Within DFT (r2SCAN), AgTaO3 [Pnma] is found to have a computed electronic band gap of 2.3 eV.